Simulation summary

Calculations on orthorhombic Y8C2BiSb3 in Amm2 with DFT (LDA) yield a DOS within ~0.4 eV of EF of 0.712 states/eV per atom.

Calculations on orthorhombic Ti4Nb4Ru in Fmmm with DFT (r2SCAN) yield a CIE L* of 80, a colour parameter a* of 0.00, a b* of 2 and a C* (CIELAB color) of 2.

Calculations on triclinic C10H17 in P-1 with the Bethe-Salpeter equation (on r2SCAN's bands) yield a BSE binding energy of the lowest singlet exciton of 0.856 eV, a first bright exciton energy above S1 of 0.000 meV, an E(first non-dark singlet) − E(S1) of 0.000 meV, a total oscillator strength of the lowest bright exciton of 4.19 per nm³, a polarization-maximized oscillator strength of the lowest bright excitonic transition of 12.6 per nm³ and a singlet–triplet energy gap ΔEST of 2081.5 meV.

Calculations on monoclinic Ag2ZnPdF6 in P2_1/c with DFT (r2SCAN) yield a r²SCAN energy gap without spin-orbit interaction of 1.54 eV.

Calculations on tetragonal Mg5Zr3 in P4/mmm with DFT (r2SCAN) yield a shear modulus G of 34.0 GPa, a modulus of elasticity in tension of 84.8 GPa, a Poisson's ratio σ of 0.25, a mass density of 3.62 g/cc, a bulk modulus of 55.3 GPa and an A^U of 1.7.

Calculations on the (10-10) facet of hexagonal La2Si3O9 in P6_3/m (2 O termination above 2 O and 2 La) with DFT (r2SCAN) yield a surface energy σ of 0.91 J/m2.

With r2SCAN with HSE06 band edges, we obtain for bismuth substituting for lead (Bi_Pb) in cubic Pb2SmAl3O8 in Pn-3m (defect formation energy minimized over growth conditions) (remark: further charges may be stable; The perfect crystal gains by a distortion that a defect or a carrier set off in another calculation, so it is probably unstable at 0 K, and these numbers are for the undistorted form) a defect formation energy ΔHD,q (q = +1, EF = EV) of -1.88 eV, a defect formation energy ΔHD,q (q = 0, EF = EV) of 1.31 eV and a defect formation energy ΔHD,q (q = -1, EF = EV) of 4.66 eV.

Calculations on Cu4Zn2Ge in Cmmm with DFT (r2SCAN) yield an unscreened Drude plasma frequency ħω_p of 7.21 eV, a minimum unscreened ħω_p over polarizations of 6.93 eV, a lowest volume plasmon energy Ep of 13.98 eV, a −ε′/ε″ (633 nm) of 1.1, a solar-weighted absorptance of an optically thick sample of 24 % and a visible light transmittance of a 10 nm film of 26 %.

With DFT-PBEsol, we obtain for orthorhombic NbW3Si8 in Pmmm a DOS within ~0.4 eV of EF of 0.221 states/eV per atom, a G_VRH of 175.1 GPa, an E_VRH of 414.8 GPa, a ν_VRH of 0.184, an aggregate compressional wave velocity VP of 7.157 km/s and an isotropic aggregate VS of 4.452 km/s.

With r2SCAN+rVV10, we obtain for the (011) surface of CsLaCuTe3 in Cmcm an E_vac − EF of 5.21 eV.

Calculations on Au2In2Sn in Cmcm with DFT (r2SCAN) yield a Drude plasma frequency of 5.81 eV, an rms electron group velocity at EF of 9.63 ×10⁵ m/s, a bulk resistivity × electron mean free path of 14.6 ×10⁻¹⁶ Ω m², a lowest plasma frequency ωp of 4.38 eV, an ωp,max of 6.66 eV and a ρ × λ (best axis) of 11.4 ×10⁻¹⁶ Ω m².

Calculations on the germanium–vacancy complex (Ge_La–Vac_La) in A-lanthanum(III) oxide with PBE0 (remark: the host may rearrange around Ge_La–v_La(-4); Ge_La–v_La(-4) may not be converged; Ge_La–v_La can rearrange into a lower defect) yield a transition level (2-/4-) above Ev of 4.14 eV.

With PET-OMat-S (machine-learned potential), we obtain for orthorhombic LaPd3Ge in Imma (remark: without LO-TO splitting) a maximum zone-center phonon frequency (no LO-TO splitting) of 269 cm-1.

With DFT (r2SCAN), we obtain for monoclinic YPd2F8 in C2/m an electric field gradient (EFG) Vzz at yttrium nuclei of 4.54 ×10²¹ V/m² and a (Vxx − Vyy)/Vzz at the Y site of 0.16.

With r2SCAN+rVV10, we obtain for rhombohedral BaB2S4 in R-3c an ω_max of 951 cm-1, an ωLO,max at Γ of 951 cm-1, a mean vibrational frequency of 342 cm-1, a Debye temperature from the mean phonon frequency of 655 K, a widest gap in the phonon density of states of 333 cm-1 and a vibrational zero-point energy of 63.5 meV/atom.

Calculations on tetragonal Ag2MgSnTe4 in I-4 with r2SCAN+rVV10 yield an ω_max of 261 cm-1, an ωLO,max at Γ of 261 cm-1, a mean vibrational frequency of 115 cm-1, a Debye temperature from the mean phonon frequency of 222 K, a widest gap in the phonon density of states of 53 cm-1 and a vibrational zero-point energy of 21.5 meV/atom.

Calculations on monoclinic Cs2HgSnI4 in C2/m with r2SCAN+rVV10 yield an average partial charge on cesium by Bader partitioning of 0.80 e, an average partial charge on mercury by Bader partitioning of -0.06 e, an average partial charge on tin by Bader partitioning of 1.00 e and an average partial charge on iodine by Bader partitioning of -0.64 e.

Calculations on orthorhombic Nb4Ga2N in Pbam with DFT (r2SCAN) yield a 2p orbital population per N atom (occupied states) of 3.9 and an occupied N 2p band centre relative to EF of -6.07 eV.

Calculations on orthorhombic HfRhGe in Pnma with DFT (r2SCAN) yield an interband imaginary permittivity ε″ at 0.5 eV of 21, an interband imaginary permittivity ε″ at 0.75 eV of 16, an interband imaginary permittivity ε″ at 1 eV of 21, an interband imaginary permittivity ε″ at 1.25 eV of 29, an interband imaginary permittivity ε″ at 1.5 eV of 26 and an interband imaginary permittivity ε″ at 2 eV of 22.

With DFT (r2SCAN), we obtain for tetragonal PtTl2 in I4/mcm a volume-normalized absorption cross section of a small nanosphere in water (400–700 nm) of 16 μm²/μm³ and a volume-normalized absorption cross section of a small nanosphere in water (700–1350 nm) of 3.0 μm²/μm³.

With r2SCAN+rVV10 shifted to the HSE06 gap, we obtain for Tl2PtCl6 in Fm-3m a long-wavelength refractive index of 2.16, a high-frequency dielectric constant ε∞ of 4.68, a refractive index at a wavelength of 589 nm of 2.26, a direct absorption onset at α = 1 μm⁻¹ of 3.44 eV, a computed absorption threshold measured from the band-gap energy of 0.87 eV and a direct absorption onset at α = 10 μm⁻¹ of 3.77 eV.

With DFT (r2SCAN), we obtain for cubic Er3Pd8Sb4 in Fm-3m an elastic tensor component C11 of 169 GPa, an elastic tensor component C12 of 109 GPa and an elastic tensor component C44 of 34.7 GPa.

Calculations on MgMnInCl5 in C2/c with hybrid DFT (HSE06) yield a computed VBM–CBM gap of 4.27 eV.

With hybrid DFT (HSE06), we obtain for triclinic Hf2ON2 in P1 a V/N of 12.7 A^3/atom.